Calculated properties

- orthorhombic CaAlGe [Pnma]: DFT (r2SCAN) energy above the ground-state hull 60 meV per atom, energy of cohesion 3.69 eV atom⁻¹, density of states at the Fermi energy 0.31 per eV per atom, bare electronic specific heat coefficient γ 2.19 mJ/(mol K²), density ρ 3.56 g/cc
- tetragonal TaPdPt6 [P4/mmm]: DFT (r2SCAN) energy above the ground-state hull 0.0 meV per atom, energy of cohesion 6.24 eV atom⁻¹, density of states at the Fermi energy 0.90 per eV per atom, bare electronic specific heat coefficient γ 16.96 mJ/(mol K²), density ρ 19.69 g/cc, energy of formation including the spin-orbit interaction -0.452 eV atom⁻¹
- ZrTi2Ni2Pd2As4 [Pm]: DFT (r2SCAN) energy above the ground-state hull 40 meV per atom, energy of cohesion 4.78 eV atom⁻¹, density of states at the Fermi energy 0.14 per eV per atom, bare electronic specific heat coefficient γ 3.7 mJ/(mol K²), density ρ 7.61 g/cc
- Fe2Pd9Ag [P4/mmm]: DFT (r2SCAN) energy above the ground-state hull 18 meV per atom, energy of cohesion 4.21 eV atom⁻¹, density of states at the Fermi energy 0.72 per eV per atom, bare electronic specific heat coefficient γ 20.3 mJ/(mol K²), density ρ 11.05 g/cc
- rhombohedral La2Au3 [R-3m]: DFT (r2SCAN) energy above the ground-state hull 59 meV per atom, energy of cohesion 4.46 eV atom⁻¹, density of states at the Fermi energy 0.85 per eV per atom, bare electronic specific heat coefficient γ 10.00 mJ/(mol K²), density ρ 10.77 g/cc, energy of formation including the spin-orbit interaction -0.859 eV atom⁻¹
- orthorhombic LaIrPtGa5 [Imm2]: DFT (r2SCAN) energy above the ground-state hull 51 meV per atom, energy of cohesion 4.58 eV atom⁻¹, density of states at the Fermi energy 0.30 per eV per atom, bare electronic specific heat coefficient γ 5.60 mJ/(mol K²), density ρ 9.79 g/cc, energy of formation including the spin-orbit interaction -0.705 eV atom⁻¹
- CaLa3GaSi3 [Pmm2]: DFT (r2SCAN) energy above the ground-state hull 32 meV per atom, energy of cohesion 4.59 eV atom⁻¹, density of states at the Fermi energy 0.47 per eV per atom, bare electronic specific heat coefficient γ 8.88 mJ/(mol K²), density ρ 4.88 g/cc
- tetragonal FeNiGa2 [P4/mmm]: DFT (r2SCAN) energy above the ground-state hull 99 meV per atom, energy of cohesion 3.96 eV atom⁻¹, density of states at the Fermi energy 0.27 per eV per atom, bare electronic specific heat coefficient γ 2.52 mJ/(mol K²), density ρ 8.61 g/cc
- Sr2Rh4InGa3 [P-4m2]: DFT (r2SCAN) energy above the ground-state hull 40 meV per atom, energy of cohesion 4.30 eV atom⁻¹, density of states at the Fermi energy 0.41 per eV per atom, bare electronic specific heat coefficient γ 9.7 mJ/(mol K²), density ρ 7.65 g/cc
- Ni5Pt4 [I4/mmm]: DFT (r2SCAN) energy above the ground-state hull 57 meV per atom, energy of cohesion 5.17 eV atom⁻¹, density of states at the Fermi energy 1.02 per eV per atom, bare electronic specific heat coefficient γ 21.69 mJ/(mol K²), density ρ 15.3 g/cc, energy of formation including the spin-orbit interaction -0.060 eV atom⁻¹
- orthorhombic Sc3Co2Ge3 [Cmcm]: DFT (r2SCAN) energy above the ground-state hull 12 meV per atom, energy of cohesion 4.87 eV atom⁻¹, density of states at the Fermi energy 0.35 per eV per atom, bare electronic specific heat coefficient γ 6.64 mJ/(mol K²), density ρ 5.93 g/cc
- Y3Pd7Ag2 [R-3m]: DFT (r2SCAN) energy above the ground-state hull 153 meV per atom, energy of cohesion 4.54 eV atom⁻¹, density of states at the Fermi energy 0.39 per eV per atom, bare electronic specific heat coefficient γ 11.2 mJ/(mol K²), density ρ 9.13 g/cc
- tetragonal PtIn5 [I4/mcm]: DFT (r2SCAN) energy above the ground-state hull 39 meV per atom, energy of cohesion 3.22 eV atom⁻¹, density of states at the Fermi energy 0.18 per eV per atom, bare electronic specific heat coefficient γ 2.58 mJ/(mol K²), density ρ 9.20 g/cc, energy of formation including the spin-orbit interaction -0.262 eV atom⁻¹
- rhombohedral Pt2AsTe [R3m]: r2SCAN+rVV10 energy above the ground-state hull 112 meV per atom, energy of cohesion 4.75 eV atom⁻¹, density of states at the Fermi energy 0.38 per eV per atom, bare electronic specific heat coefficient γ 3.56 mJ/(mol K²), density ρ 11.75 g/cc, energy of formation including the spin-orbit interaction -0.273 eV atom⁻¹
- monoclinic Ni8Rh2Sn [C2/m]: DFT (r2SCAN) energy above the ground-state hull 91 meV per atom, energy of cohesion 4.68 eV atom⁻¹, density of states at the Fermi energy 1.08 per eV per atom, bare electronic specific heat coefficient γ 27.8 mJ/(mol K²), density ρ 10.01 g/cc, energy of formation including the spin-orbit interaction -0.013 eV atom⁻¹
- cubic VPd12 [Im-3]: DFT (r2SCAN) energy above the ground-state hull 77 meV per atom, energy of cohesion 4.19 eV atom⁻¹, density of states at the Fermi energy 1.18 per eV per atom, bare electronic specific heat coefficient γ 36.1 mJ/(mol K²), density ρ 11.16 g/cc
- monoclinic Sc6GaP2S3 [C2/m]: DFT (r2SCAN) energy above the ground-state hull 45 meV per atom, energy of cohesion 5.29 eV atom⁻¹, density of states at the Fermi energy 0.27 per eV per atom, bare electronic specific heat coefficient γ 7.8 mJ/(mol K²), density ρ 3.69 g/cc
- Y4NiRh [C2/c]: DFT (r2SCAN) energy above the ground-state hull 68 meV per atom, energy of cohesion 4.83 eV atom⁻¹, density of states at the Fermi energy 0.93 per eV per atom, bare electronic specific heat coefficient γ 13.08 mJ/(mol K²), density ρ 5.74 g/cc
- tetragonal BaRuAsF [P4/nmm]: DFT (r2SCAN) energy above the ground-state hull 0.0 meV per atom, energy of cohesion 5.11 eV atom⁻¹, density of states at the Fermi energy 0.17 per eV per atom, bare electronic specific heat coefficient γ 1.60 mJ/(mol K²), density ρ 6.71 g/cc
- tetragonal CaLaMg [I4mm]: DFT (r2SCAN) energy above the ground-state hull 59 meV per atom, energy of cohesion 2.60 eV atom⁻¹, density of states at the Fermi energy 1.07 per eV per atom, bare electronic specific heat coefficient γ 7.59 mJ/(mol K²), density ρ 3.24 g/cc
- tetragonal Sc2CoAuC [P4/mmm]: DFT (r2SCAN) energy above the ground-state hull 0.0 meV per atom, energy of cohesion 5.39 eV atom⁻¹, density of states at the Fermi energy 0.41 per eV per atom, bare electronic specific heat coefficient γ 4.80 mJ/(mol K²), density ρ 7.76 g/cc, energy of formation including the spin-orbit interaction -0.632 eV atom⁻¹
- trigonal Nb3V8Mo [P3m1]: DFT (r2SCAN) energy above the ground-state hull 19 meV per atom, energy of cohesion 5.25 eV atom⁻¹, density of states at the Fermi energy 0.63 per eV per atom, bare electronic specific heat coefficient γ 17.9 mJ/(mol K²), density ρ 7.29 g/cc
- cubic V3Ir4Al8 [Pm-3m]: DFT (r2SCAN) energy above the ground-state hull 0.0 meV per atom, energy of cohesion 5.54 eV atom⁻¹, density of states at the Fermi energy 0.52 per eV per atom, bare electronic specific heat coefficient γ 18.6 mJ/(mol K²), density ρ 8.69 g/cc, energy of formation including the spin-orbit interaction -0.787 eV atom⁻¹
- La5IrAu2N [Cmc21]: DFT (r2SCAN) energy above the ground-state hull 21 meV per atom, energy of cohesion 5.22 eV atom⁻¹, density of states at the Fermi energy 0.70 per eV per atom, bare electronic specific heat coefficient γ 14.85 mJ/(mol K²), density ρ 8.52 g/cc, energy of formation including the spin-orbit interaction -0.954 eV atom⁻¹
- tetragonal Ta3MoFe2 [P4/mmm]: DFT (r2SCAN) energy above the ground-state hull 59 meV per atom, energy of cohesion 6.54 eV atom⁻¹, density of states at the Fermi energy 0.66 per eV per atom, bare electronic specific heat coefficient γ 9.30 mJ/(mol K²), density ρ 13.71 g/cc, energy of formation including the spin-orbit interaction -0.083 eV atom⁻¹
- tetragonal La2AuZn4Ge3 [P-4m2]: DFT (r2SCAN) energy above the ground-state hull 16 meV per atom, energy of cohesion 3.46 eV atom⁻¹, density of states at the Fermi energy 0.19 per eV per atom, bare electronic specific heat coefficient γ 4.5 mJ/(mol K²), density ρ 8.01 g/cc, energy of formation including the spin-orbit interaction -0.585 eV atom⁻¹
- hexagonal LaMnNi3Al [P-6m2]: DFT (r2SCAN) energy above the ground-state hull 58 meV per atom, energy of cohesion 4.49 eV atom⁻¹, density of states at the Fermi energy 0.55 per eV per atom, bare electronic specific heat coefficient γ 7.74 mJ/(mol K²), density ρ 7.03 g/cc
- tetragonal CuMnFeS4 [P4_122]: DFT (r2SCAN) energy above the ground-state hull 46 meV per atom, energy of cohesion 3.99 eV atom⁻¹, density of states at the Fermi energy 0.07 per eV per atom, bare electronic specific heat coefficient γ 1.12 mJ/(mol K²), density ρ 4.21 g/cc
- orthorhombic Li3Rh2Zn [Fddd]: DFT (r2SCAN) energy above the ground-state hull 27 meV per atom, energy of cohesion 3.09 eV atom⁻¹, density of states at the Fermi energy 0.38 per eV per atom, bare electronic specific heat coefficient γ 5.40 mJ/(mol K²), density ρ 6.06 g/cc
- monoclinic PdPt3Sb2 [C2/m]: DFT (r2SCAN) energy above the ground-state hull 94 meV per atom, energy of cohesion 4.65 eV atom⁻¹, density of states at the Fermi energy 0.34 per eV per atom, bare electronic specific heat coefficient γ 4.74 mJ/(mol K²), density ρ 14.23 g/cc, energy of formation including the spin-orbit interaction -0.237 eV atom⁻¹
- K5Pu3O12 [P-62m]: DFT (r2SCAN) energy above the ground-state hull 0.0 meV per atom, energy of cohesion 4.86 eV atom⁻¹, density of states at the Fermi energy 0.22 per eV per atom, bare electronic specific heat coefficient γ 10.6 mJ/(mol K²), density ρ 5.46 g/cc, energy of formation including the spin-orbit interaction -2.533 eV atom⁻¹
- Sc3CBi [Cmmm]: DFT (r2SCAN) energy above the ground-state hull 0.0 meV per atom, energy of cohesion 5.16 eV atom⁻¹, density of states at the Fermi energy 0.50 per eV per atom, bare electronic specific heat coefficient γ 5.90 mJ/(mol K²), density ρ 6.05 g/cc, energy of formation including the spin-orbit interaction -0.748 eV atom⁻¹